DFT results

Q: What does AMSET (on r2SCAN's bands) give for half-Heusler ZrPdGe?
A: The electron mobility in the cell is 166.8 cm² V⁻¹ s⁻¹ and the hole mobility μ$_{p}$ in the solar cell is 111.7 cm² V⁻¹ s⁻¹.